We ran r2SCAN meta-GGA on ZnCu2Pt9 (space group P4/mmm, No. 123) and found that its states at Fermi level with spin-orbit coupling is 0.78 per eV per atom and its cohesive energy with spin-orbit coupling is 4.83 eV/atom.
We ran r²SCAN+rVV10 on TiNp3Tl3S8 (space group R-3m, No. 166) and found that its states at Fermi level with spin-orbit coupling is 0.23 per eV per atom.
When La3RhPt (space group P21/m) is calculated with r2SCAN meta-GGA, the states at Fermi level with spin-orbit coupling is 0.77 per eV per atom and the cohesive energy with spin-orbit coupling is 5.22 eV/atom.
We ran r2SCAN meta-GGA on Pt3RhCo4 (space group C2/m, No. 12) and found that its states at Fermi level with spin-orbit coupling is 0.71 per eV per atom and its cohesive energy with spin-orbit coupling is 4.95 eV/atom.
When MnCuTe3 (space group P-1, No. 2) is calculated with r²SCAN+rVV10, the states at Fermi level with spin-orbit coupling is 0.28 per eV per atom.
We ran r2SCAN meta-GGA on SnZn3Ba2Ge4 (space group P-4m2, No. 115) and found that its states at Fermi level with spin-orbit coupling is 0.20 per eV per atom.
We ran r2SCAN meta-GGA on Sn4Ni15Cr (space group P4/mmm, No. 123) and found that its states at Fermi level with spin-orbit coupling is 0.58 per eV per atom.
When ordered KZnSb0.5As0.5 (space group P-6m2, No. 187) is calculated with r²SCAN+rVV10, the states at Fermi level with spin-orbit coupling is 0.003 per eV per atom.
We ran r2SCAN meta-GGA on GaRu2Sb (space group Fm-3m, No. 225) and found that its states at Fermi level with spin-orbit coupling is 0.14 per eV per atom.
We ran r2SCAN meta-GGA on Ir4Ti3Mg (space group R-3m, No. 166) and found that its states at Fermi level with spin-orbit coupling is 0.79 per eV per atom and its cohesive energy with spin-orbit coupling is 5.99 eV/atom.
We ran r2SCAN meta-GGA on NiWSi (space group Pnma, No. 62) and found that its states at Fermi level with spin-orbit coupling is 0.23 per eV per atom and its cohesive energy with spin-orbit coupling is 5.95 eV/atom.
We ran r2SCAN meta-GGA on LuPb2 (space group I4/mmm) and found that its states at Fermi level with spin-orbit coupling is 0.81 per eV per atom.
When BiAl2Sr5 (space group I4/mcm, No. 140) is calculated with r2SCAN meta-GGA, the states at Fermi level with spin-orbit coupling is 0.41 per eV per atom.
When Pd6TaTi (space group P4/mmm, No. 123) is calculated with r2SCAN meta-GGA, the states at Fermi level with spin-orbit coupling is 0.75 per eV per atom.
When Ga4IrRu2Sr (space group R-3m, No. 166) is calculated with r2SCAN meta-GGA, the states at Fermi level with spin-orbit coupling is 0.49 per eV per atom.
When YAu8In2 (space group C2/m) is calculated with r2SCAN meta-GGA, the states at Fermi level with spin-orbit coupling is 0.31 per eV per atom.
We ran r²SCAN+rVV10 on CrHfSe4 (space group C2/m) and found that its states at Fermi level with spin-orbit coupling is 0.43 per eV per atom.
We ran r2SCAN meta-GGA on BePdThSi2 (space group I-4m2, No. 119) and found that its states at Fermi level with spin-orbit coupling is 0.22 per eV per atom.
When WYB3 (space group P2_1/m, No. 11) is calculated with r2SCAN meta-GGA, the states at Fermi level with spin-orbit coupling is 0.21 per eV per atom and the cohesive energy with spin-orbit coupling is 6.65 eV/atom.
We ran r²SCAN+rVV10 on RhSr4I3 (space group P2/c, No. 13) and found that its states at Fermi level with spin-orbit coupling is 0.35 per eV per atom.
We ran r2SCAN meta-GGA on Np2CoCsS4 (space group Cmcm, No. 63) and found that its states at Fermi level with spin-orbit coupling is 0.21 per eV per atom.
When Bi6ZrO12 (space group R-3) is calculated with r2SCAN meta-GGA, the states at Fermi level with spin-orbit coupling is 0.40 per eV per atom.
When Sr2InSn4 (space group P21/m) is calculated with r2SCAN meta-GGA, the states at Fermi level with spin-orbit coupling is 0.39 per eV per atom.
We ran r2SCAN meta-GGA on CaNiSn2 (space group P21/m) and found that its states at Fermi level with spin-orbit coupling is 0.41 per eV per atom.
When Pd8Sb2P (space group C2/m, No. 12) is calculated with r2SCAN meta-GGA, the states at Fermi level with spin-orbit coupling is 0.38 per eV per atom.
When Ru5Ta2Si (space group Pbam, No. 55) is calculated with r2SCAN meta-GGA, the states at Fermi level with spin-orbit coupling is 0.52 per eV per atom and the cohesive energy with spin-orbit coupling is 6.78 eV/atom.
We ran r²SCAN+rVV10 on In2PmPrTe4 (space group P2/m, No. 10) and found that its states at Fermi level with spin-orbit coupling is 0.03 per eV per atom.
We ran r2SCAN meta-GGA on ordered Hf0.5Zr4.5Sn (space group P4/mmm, No. 123) and found that its states at Fermi level with spin-orbit coupling is 1.08 per eV per atom.
When GaPt2Zr2 (space group C2/c, No. 15) is calculated with r2SCAN meta-GGA, the states at Fermi level with spin-orbit coupling is 0.84 per eV per atom.
We ran r2SCAN meta-GGA on La2Ir4GaAs3 (space group P-4m2) and found that its states at Fermi level with spin-orbit coupling is 0.56 per eV per atom.
We ran r2SCAN meta-GGA on InAu8Ag3 (space group P2/m, No. 10) and found that its states at Fermi level with spin-orbit coupling is 0.27 per eV per atom.
We ran r2SCAN meta-GGA on CaSc2Au4Al (space group R-3m) and found that its states at Fermi level with spin-orbit coupling is 0.33 per eV per atom.